Computed values

Formula & Space group & Method & Remark & Magnetic moment [μB per formula unit] \\
\hline
spinel cadmium aluminate & Fd-3m & HSE06 hybrid DFT & - & 0.00 \\
Ga$_{2}$C & P2/m & r2SCAN meta-GGA & - & 0.00 \\
TiV3O8 & Pmmm & PW91 & another spin order may be lower & 3.01 \\
BiPbBa$_{3}$Cs & Pmc2$_{1}$ & r²SCAN+rVV10 & - & 0.00 \\
O'3-sodium nickelate & C2/m & PBE+U & in its own antiferromagnetic order & 0.00 \\
L10 FeNi & P4/mmm & DFT (PBEsol) & - & 3.20 \\
Ba2ZnTeO6 & R-3m & HSEsol & - & 0.00 \\
MgNaSb & P6$_{3}$mc & r2SCAN meta-GGA & - & 0.00 \\
Mo$_{2}$Nb$_{5}$Pd$_{2}$N$_{6}$ & R3m & r²SCAN+rVV10 & - & 0.00 \\
NiPdCo$_{3}$ & R3m & r2SCAN meta-GGA & another spin order may be lower & 6.50 \\
Cu$_{5}$Co$_{3}$ & P4/mmm & DFT-LDA & - & 4.53 \\
CuBa$_{2}$B$_{2}$O$_{6}$ & R-3m & SOGGA & another spin order may be lower & 1.00 \\
Al$_{2}$Co$_{3}$Mn & P-3m1 & OFR2 & other calculations of this phase find no net moment & 4.28 \\
Ir$_{7}$Er$_{3}$BaSi$_{7}$ & P4/nmm & r2SCAN meta-GGA & 4f moments left out & 0.00 \\
Fe2HoGe2 & I4/mmm, no. 139 & r2SCAN meta-GGA & 4f moments left out & 5.27 \\
RhGa$_{2}$Bi$_{3}$O$_{9}$ & P-3 & HSE06+D3 & - & 0.00 \\
Sn$_{3}$CoFe$_{2}$ & Cmmm & optB88-vdW & - & 2.69 \\
rhombohedral bismuth(III) telluride & - & optB86b-vdW & - & 0.00 \\
NiCaRb$_{2}$H$_{6}$ & Fm-3m & r2SCAN meta-GGA & - & 0.00 \\
AmNa$_{8}$Si$_{6}$O$_{18}$ & R-3m & r2SCAN meta-GGA & - & 5.00 \\
MnFe2Co4Ni5 & Pmmm & DFT-LDA & another spin order may be lower & 14.72 \\
CoIBr & I2$_{1}$2$_{1}$2$_{1}$ & r²SCAN+U+rVV10 & - & 0.00 \\
HfSc$_{3}$C$_{2}$ & P-3m1 & r2SCAN meta-GGA & the magnetic order is undecided & 1.00 \\
PbTe$_{2}$ & I4/mcm & r2SCAN meta-GGA & - & 0.00 \\
MnLaC & P4$_{2}$/nnm & r²SCAN+rVV10 & - & 0.00 \\
Ni$_{3}$Ca & R-3m & DFT-LDA & the magnetic order is undecided & 0.00 \\
In3O4 & Fd-3m & r2SCAN meta-GGA & - & 0.00 \\
Li3Sr2Cu2N3 & Cmmm & r2SCAN meta-GGA & - & 0.00 \\
monoclinic YLiO$_{2}$ & - & r2SCAN meta-GGA & - & 0.00 \\
MnSn3Te4 & Cmmm & r²SCAN+rVV10 & - & 0.00 \\
Ca5NiPd2N2 & P4/mmm & r2SCAN meta-GGA & the magnetic order is undecided & 0.00 \\
Sn$_{4}$LiTe$_{5}$ & C2/m & r²SCAN+rVV10 & - & 0.00 \\